Calculated properties

[r2SCAN] Sc2TiN3 (I4/mmm): mass density = 4.67 g/cm3, decomposition energy ΔE_d (compound minus competing phases) = 22 meV per atom, atomization energy per atom = 6.60 eV per atom, DOS at E_F = 0.23 per eV per atom